Calculated properties

We ran DFT (r2SCAN) on V<sub>3</sub>C [#59] and found that its Im ε<sub>inter</sub> at ħω = 3 eV is 24 and its Im ε<sub>inter</sub> at ħω = 5 eV is 9.7.
We ran DFT (r2SCAN) on Y12Fe6Sn [Im-3] and found that its Y 4d PDOS at E<sub>F</sub> (states/eV/Y atom) is 0.84, its Fe 3d PDOS at E<sub>F</sub> (states/eV/Fe atom) is 0.65, its Sn 5s PDOS at E<sub>F</sub> (states/eV/Sn atom) is 0.015 and its Sn 5p PDOS at E<sub>F</sub> (states/eV/Sn atom) is 0.30.
When RhPd<sub>2</sub>Al<sub>3</sub> [#164] is calculated with DFT (r2SCAN), the mean atoms-in-molecules (AIM) charge on Rh is -2.23 e, the mean atoms-in-molecules (AIM) charge on Pd is -1.75 e and the mean atoms-in-molecules (AIM) charge on Al is 1.91 e.
When Pb<sub>4</sub>MnSb<sub>3</sub>O<sub>13</sub> [#8] is calculated with r2SCAN+U shifted to the HSE06 gap, the calculated blueshift of the absorption onset from the bandgap is 0.36 eV, the threshold energy for direct absorption of 10 per micrometer is 3.86 eV, the α at 589 nm (direct transitions only) is 0.017 per μm and the η<sub>max</sub> of an ideal 0.5 μm thick solar cell (direct transitions only) is 7.1 %.
We ran DFT (r2SCAN) on W<sub>2</sub>Mo<sub>4</sub>AlGa [#2] (P-1-ordered) and found that its formation energy is -0.16 eV per atom.
When CaScNi<sub>2</sub>P<sub>2</sub> [#164] is calculated with DFT (r2SCAN), the reflectance dip wavelength is 610 nm and the reflectance at the dip is 39 %.
When Ce4B2N5 [C2/m] is calculated with DFT (r2SCAN), the elastic stiffness constant C<sub>11</sub> is 293 GPa, the elastic stiffness constant C<sub>12</sub> is 77.5 GPa, the elastic stiffness constant C<sub>13</sub> is 71.1 GPa, the elastic stiffness constant C<sub>22</sub> is 220 GPa, the elastic stiffness constant C<sub>23</sub> is 78.7 GPa and the elastic stiffness constant C<sub>33</sub> is 292 GPa.
When Ba3Er2Cu2PtO10 [C2/m] (at 600 K) is calculated with DFT (r2SCAN), the a-axis κ<sub>ph</sub> within one 100 nm crystallite is 1.8 W/m-K, the intragranular κ<sub>lat</sub> along the b axis (grain size 100 nm) is 1.9 W/m-K and the lattice thermal conductivity along the c axis within a single 100 nm grain is 1.7 W/m-K.
We ran r2SCAN+rVV10+SOC on RuCoAg2Al6 [P3m1] and found that its electronic DOS in a window of about ±0.2 eV centered on the Fermi energy is 0.336 states/eV per atom.
When CoBr2 [P-3m1] is calculated with MS2, the second-order elastic constant C<sub>33</sub> is 6.6 GPa, the second-order elastic constant C<sub>44</sub> is 1.7 GPa and the second-order elastic constant C<sub>66</sub> is 21.1 GPa.
When Y<sub>6</sub>Ru<sub>5</sub>Cu [#71] is calculated with DFT (r2SCAN), the optical absorption per unit volume of a small spherical particle in water between 400 and 700 nm is 20 μm²/μm³ and the optical absorption per unit volume of a small spherical particle in water between 700 and 1350 nm is 6.0 μm²/μm³.
We ran hybrid DFT (HSE06) on KNaPH [#156] (+1.5% strain applied along the [11-20] axis) and found that its average strain perpendicular to the loading direction is -0.327 %.